{"compound": "AlB4O7F", "space_group": "Pmmn", "method": "r2SCAN", "volume of the unit cell [Å³]": 189.0, "number of formula units Z": 2, "volume per atom [Å³]": 7.270}
{"compound": "rhombohedral Cs3Ta2As4O12Cl", "space_group": "R-3m, no. 166", "method": "r2SCAN", "cell volume (hexagonal axes, Z = 3) [Å³]": 1294}
{"compound": "tetragonal Y-Hf-Ir compound YHf2Ir2", "space_group": "I4/mmm, no. 139", "method": "r2SCAN", "unit cell volume (10 atoms) [Å³]": 216.5}
{"compound": "orthorhombic lithium aluminum selenide LiAlSe2", "space_group": "Pna21, no. 33", "method": "PET-OMAD-S+D3(BJ) (machine-learned potential)", "cell volume V (Z = 4) [Å³]": 351.5}
{"compound": "Ti3CoBi", "space_group": "P21/m", "method": "PBEsol", "unit-cell volume (Z = 2) [Å³]": 174.0}
{"compound": "tetragonal magnesium hafnium nitride MgHfN2", "space_group": "I41/amd, no. 141", "method": "r2SCAN", "unit cell volume [Å³]": 177.0, "number of formula units Z": 4, "volume per atom [Å³]": 11.06}
{"compound": "monoclinic beryllium zinc telluride Be2ZnTe3", "space_group": "Cc, no. 9", "method": "HSE06", "volume of the unit cell (Z = 4) [Å³]": 584.7}
{"compound": "rhombohedral lithium bismuth manganese oxide LiBi2MnO6", "space_group": "R3, no. 146", "method": "r2SCAN+U", "unit cell volume (hexagonal axes) [Å³]": 358.5, "number of formula units Z": 3, "volume per atom [Å³]": 11.95}